DFT results

r2SCAN meta-GGA gives a C40 vanadium disilicide(0001) slab (P6422) (terminated by VSi2 over VSi2) a specific surface energy of 2.08 J/m^2.
r²SCAN+rVV10 gives an In2TeS2(101) slab (I41md) (remark: may be polar) a specific surface energy of 0.58 J/m^2.
r2SCAN meta-GGA gives a Ru2YGe2(001) slab (I4/mmm) (terminated by a half-occupied layer of Y over Ge) a specific surface energy of 1.29 J/m^2.
DFT (PBEsol) predicts that the (100) surface of MgAg2TiS4 (I-4) (5.6 Å film) has a specific surface energy of 0.39 J/m^2.
r²SCAN+rVV10 gives the (010) surface of CaH4As2O8 (P-1) a specific surface energy of 0.45 J/m^2.
DFT (PBEsol) gives the (001) surface of Mg2YNi (Cmcm) (12.3 Å film) a specific surface energy of 1.03 J/m^2.
r²SCAN+rVV10 predicts that a Cd2Ge2AsP3(40-1) slab (C2) has a specific surface energy of 0.86 J/m^2.
r2SCAN meta-GGA gives the (110) surface of TaBO4 (I41/a) a specific surface energy of 0.68 J/m^2.
r2SCAN meta-GGA predicts that the (010) surface of Cs3NaPb4 (Cmcm) (ending in Cs over 2 Pb) has a specific surface energy of 0.25 J/m^2.
r2SCAN meta-GGA gives a PbSr3Cl8(102) slab (I4/mmm) a specific surface energy of 0.30 J/m^2.
r2SCAN meta-GGA gives an Au6Ag9KRb2(11-23) slab (P6/mmm) a specific surface energy of 0.68 J/m^2.
r2SCAN meta-GGA gives the (001) surface of Co6PdPt (P4/mmm) a specific surface energy of 1.93 J/m^2.
r2SCAN meta-GGA gives a Tc4MoSi3(211) slab (C2/m) a specific surface energy of 2.28 J/m^2.
r2SCAN meta-GGA predicts that an OsRuReB6(01-11) slab (P-3m1) has a specific surface energy of 2.90 J/m^2.
r2SCAN meta-GGA predicts that the (001) surface of Rb4Pt3S5 (Fmmm) has a specific surface energy of 0.19 J/m^2.
r2SCAN meta-GGA predicts that the (100) surface of WP2 (Cmc21) (ending in WP2 over WP2) has a specific surface energy of 2.57 J/m^2.
r2SCAN meta-GGA predicts that a tin monotelluride(102) slab (Pnma) has a specific surface energy of 0.16 J/m^2.
r²SCAN+rVV10 gives the (20-1) surface of K2CN2 (C2/m) a specific surface energy of 0.38 J/m^2.
r2SCAN meta-GGA predicts that the (132) surface of MgSiO3 post-perovskite (Cmcm) has a specific surface energy of 0.95 J/m^2.
r2SCAN meta-GGA predicts that a CrScN2(10-14) slab (R-3m) (terminated by CrScN2 over CrScN2) has a specific surface energy of 1.54 J/m^2.
r2SCAN meta-GGA predicts that an Al2ScB6(0001) slab (P6/mmm) has a specific surface energy of 1.68 J/m^2.
r²SCAN+rVV10 predicts that a zinc rhodium oxide spinel(311) slab has a specific surface energy of 2.12 J/m^2.
HSE06 hybrid DFT predicts that an In5ZnMg4(110) slab (P4/mmm) (4.5 Å thick layer) (remark: doubtful: it includes the strain energy of another functional's geometry) has a specific surface energy of 0.63 J/m^2.
r2SCAN meta-GGA predicts that a Zn5Cu9(01-18) slab (R-3m) has a specific surface energy of 1.31 J/m^2.